Calculated properties

compound	symmetry	theory	remark	result
CaNi4Sb2	I4/mcm	r²SCAN	-	magnetic moment 0.00 μB/formula unit
RuNi6Cu	P4/mmm	PBEsol	-	magnetic moment 0.65 μB per formula unit
CrSbO2F6	P-1	r2SCAN+U+rVV10	-	magnetic moment per formula unit 0.00 μB
Ca2BiI	I4_1/amd	r2SCAN+rVV10	-	magnetic moment per formula unit 0.00 μB
Cu16GaAl15Se16S16	C2	r2SCANh	-	magnetic moment 0.00 μB per formula unit
alpha-Cs2MoO4	Pnma	r²SCAN	-	total magnetic moment 0.00 μB/formula unit
PaUO5	Pmma	r²SCAN	-	total spin moment 0.00 μB per formula unit
PbFCl-type CaBrF	P4/nmm	r²SCAN	-	total spin moment 0.00 μB/formula unit
Ca5Ir9B2Sb2	P-6m2	PBE	-	total magnetic moment 0.00 μB per formula unit
CsI	Cmcm	HSE06	-	magnetic moment 0.00 μB per formula unit
CaAlCH	P4/nmm	r²SCAN	-	total magnetic moment 0.00 μB/formula unit
C16H10CoN12	C2/m	r2SCAN+rVV10	-	net magnetic moment per formula unit 0.00 μB
DyPtSi3	I4mm	PBEsol	another spin order may be lower	magnetic moment 4.58 μB/formula unit
FeRh3	P6_3/mmc	TM	not the ground state	total spin moment per formula unit 3.62 μB
Mn2Rh3Bi	P-3m1	r²SCAN	-	magnetic moment per formula unit 10.01 μB
Ti5NbO12	C2/m	r2SCAN+U	-	magnetic moment 1.00 μB per formula unit
Pu3Sn	P4mm	r²SCAN	-	net magnetic moment per formula unit 0.00 μB
TlAl2TeBr5	Pm	HSEsol	-	net magnetic moment 0.00 μB per formula unit
LaUN2	R-3m	PBE	-	net magnetic moment per formula unit 0.9 μB
LaWC2	Pnma	r²SCAN	-	net moment 0.00 μB/formula unit
Ga27As25N2	P1	r²SCAN	-	magnetic moment 0.00 μB per formula unit
rock-salt SnS	-	r²SCAN	-	net magnetic moment per formula unit 0.00 μB
Si3H8O(OH)2	P1	r2SCAN+D4	-	total spin moment 0.00 μB per formula unit
orthorhombic MoF6	-	r2SCAN+rVV10	-	net moment 0.00 μB per formula unit